DFT results

Formula  Space group  Theory  Remark  Directionally averaged hole effective mass (harmonic mean) [m₀]
MgTlO6I  P312  r2SCAN  doubtful  3.647